Computed values

* alpha-GaPO4 (P3121): DFT-r2SCAN unit cell volume (Z = 3) 230.9 Å³
* Ta4RePt2 (P4/nmm): DFT-r2SCAN unit cell volume 234.6 Å³, number of formula units Z 2
* NbZr5C6 (P-3m1): r2SCAN+SOC cell volume V (12 atoms) 152.8 Å³
* LaCuAl3 (Fmm2): DFT-HSE06 unit cell volume 393.6 Å³, number of formula units Z 4
* PdGa2S4 (I4/m): DFT-r2SCAN volume of the unit cell 296.4 Å³, number of atoms in the cell 14, volume per atom 21.17 Å³
* Ra2NaAg3Si2S8 (P2): PET-MAD-S 1.6 (machine-learned potential) unit cell volume (Z = 1) 393.3 Å³
* Ti4TaV3Mn2 (Amm2): PET-OMAD-S (machine-learned potential) conventional cell volume (Z = 2) 280.3 Å³
* MnCoTiSi2 (I-4m2): SOGGA volume of the unit cell (10 atoms) 128.3 Å³